Simulation summary

strontium cobalt iron oxide (Sr2CoFeO6) (space group Cmmm); r2SCAN+U; total spin moment per formula unit 7.03 μB